{"compound": "W₃MoC₃", "space_group": "P6₃mc, #186", "method": "r²SCAN", "volume of the unit cell (14 atoms) [Å³]": 158.2}
{"compound": "C12Cl8N4O2", "space_group": "C2/m", "method": "rVV10", "volume of the unit cell [Å³]": 806.8, "number of atoms in the cell": 52, "volume per atom [Å³]": 15.51}
{"compound": "BaPdNiAs₂", "space_group": "I4̄m2, #119", "method": "MACE-MPA-0 (machine-learned potential)", "volume of the unit cell [Å³]": 216.0, "number of atoms in the cell": 10}
{"compound": "Rh₂CuGa", "space_group": "Fm3̄m, #225", "method": "LDA", "volume of the unit cell (Z = 4) [Å³]": 201.7}
{"compound": "Ca4AlTaO8", "space_group": "P21/c", "method": "r²SCAN", "volume of the unit cell (28 atoms) [Å³]": 345.0}
{"compound": "MgZrFe₄", "space_group": "F4̄3m, #216", "method": "HSE", "volume of the unit cell [Å³]": 371.5, "number of formula units Z": 4, "volume per atom [Å³]": 15.48}
{"compound": "RbCsGaF₅", "space_group": "Pmmm, #47", "method": "PET-MAD-S 1.6 (machine-learned potential)", "volume of the unit cell [Å³]": 159.1, "number of formula units Z": 1}
{"compound": "Cd₂HgSeTe₂", "space_group": "C2, #5", "method": "optB88-vdW", "volume of the unit cell (12 atoms) [Å³]": 359.6}
{"compound": "SnCSi₆", "space_group": "P4̄2m, #111", "method": "GFN1-xTB (tight binding)", "volume of the unit cell (Z = 1) [Å³]": 157.8}
{"compound": "TiSn₂O₆", "space_group": "P4₂/mnm, #136", "method": "r²SCAN", "volume of the unit cell (18 atoms) [Å³]": 207.5, "volume per atom [Å³]": 11.53}
{"compound": "Ag₂CdSiTe₄", "space_group": "I4̄, #82", "method": "HSE06+D3", "volume of the unit cell [Å³]": 479.8, "number of formula units Z": 2}
{"compound": "DyTaO₄", "space_group": "P2/c, #13", "method": "r²SCAN", "volume of the unit cell (Z = 2) [Å³]": 148.1, "volume per atom [Å³]": 12.35}
{"compound": "Ti₂O₃", "space_group": "C2/m, #12", "method": "r2SCAN+U", "volume of the unit cell [Å³]": 222.0, "number of formula units Z": 4}
{"compound": "Ti2RhZn", "space_group": "Fm-3m", "method": "optPBE-vdW", "volume of the unit cell (Z = 4) [Å³]": 246.9}
{"compound": "LaCo₄Si", "space_group": "Cmmm, #65", "method": "MACE-MPA-0 (machine-learned potential)", "volume of the unit cell [Å³]": 172.4, "number of atoms in the cell": 12}
{"compound": "BaRaPb₂F₈", "space_group": "P4/mmm, #123", "method": "PBE0-1/3+SOC", "volume of the unit cell [Å³]": 227.5, "number of atoms in the cell": 12}
{"compound": "K₃Zn₂GaSb₃", "space_group": "P31m, #157", "method": "r2SCAN+rVV10", "volume of the unit cell (Z = 1) [Å³]": 279.4}
{"compound": "BiCuOSe", "space_group": "P4/nmm, #129", "method": "r2SCAN+rVV10", "volume of the unit cell (8 atoms) [Å³]": 136.7}
{"compound": "α-quartz SiO₂", "method": "GGA-PBEsol", "volume of the unit cell [Å³]": 115.7, "number of formula units Z": 3}
{"compound": "AsPS₃", "space_group": "Pc, #7", "method": "PET-OMAD-S+D3(BJ) (machine-learned potential)", "remark": "doubtful: it relaxed to a cell whose proportions differ from the given one's by over 8%", "volume of the unit cell [Å³]": 387.4, "number of formula units Z": 4, "volume per atom [Å³]": 19.37}
{"compound": "BaPt₂Sb₂", "space_group": "I4/mmm, #139", "method": "r²SCAN", "volume of the unit cell [Å³]": 254.5, "number of formula units Z": 2}
{"compound": "BaPdO₃", "space_group": "P6₃/mmc, #194", "method": "GGA-PBE", "volume of the unit cell (10 atoms) [Å³]": 152.6, "volume per atom [Å³]": 15.26}
{"compound": "Fe₆CSb₂", "space_group": "P3̄m1, #164", "method": "r²SCAN", "volume of the unit cell (Z = 1) [Å³]": 118.2}
{"compound": "CsPb₃Cl₇", "space_group": "C2/m, #12", "method": "r2SCAN+rVV10", "volume of the unit cell (22 atoms) [Å³]": 656.5, "volume per atom [Å³]": 29.84}